1. orthorhombic RbGdMnS3 [No. 63]: r²SCAN+rVV10 distance to the convex hull 12 meV/atom, cohesive energy 4.75 eV/atom, calculated density 4.17 g cm⁻³
2. rhombohedral FrK2Ag3Bi2 [No. 166]: r²SCAN+rVV10 distance to the convex hull 0.0 meV/atom, calculated density 6.49 g cm⁻³, ΔEf with SOC -0.310 eV/atom
3. orthorhombic titanium tetrafluoride [No. 62]: r²SCAN+rVV10 distance to the convex hull 9 meV/atom, cohesive energy 5.34 eV/atom, calculated density 3.07 g cm⁻³ [observed: cohesive energy 5.06 eV per atom (heats of formation), density 2.8 g/cm³ (298 K)]
4. monoclinic LaPmBr5 [No. 11]: r²SCAN+rVV10 (remark: 4f levels left out) distance to the convex hull 1 meV/atom, calculated density 5.25 g cm⁻³, total magnetic moment without the 4f contribution 0.00 μB per formula unit
5. monoclinic CsTl2PuBr6 [No. 14]: r²SCAN+U distance to the convex hull 28 meV/atom, calculated density 5.18 g cm⁻³
6. NaAg2YF6 [C2/m]: DFT (r2SCAN) distance to the convex hull 79 meV/atom, cohesive energy 4.41 eV/atom, calculated density 4.91 g cm⁻³
7. monoclinic Be3(AsO4)2·2H2O [No. 15]: DFT (r2SCAN) distance to the convex hull 0.0 meV/atom, cohesive energy 4.67 eV/atom, calculated density 3.02 g cm⁻³
8. orthorhombic KLiUS3 [No. 63]: DFT (r2SCAN) distance to the convex hull 0.0 meV/atom, cohesive energy 4.53 eV/atom, calculated density 4.25 g cm⁻³, ΔEf with SOC -1.739 eV/atom